calcium cobalt ruthenium silicide (CaCoRuSi₂) (P4/nmm, #129)
functional: r²SCAN
cell volume: 157.0 Å³
number of formula units Z: 2